Al2Sn2Se5 [C2/m, #12]
functional: r2SCAN+rVV10
electrons per atom (filled shells, Al 3p): 1.6
electrons per atom (filled shells, Sn 5s): 1.9
band centre from the valence band top (filled shells, Sn 5s): -6.14 eV
electrons per atom (filled shells, Sn 5p): 1.7
electrons per atom (filled shells, Se 4p): 4.6
band centre from the valence band top (filled shells, Se 4p): -3.70 eV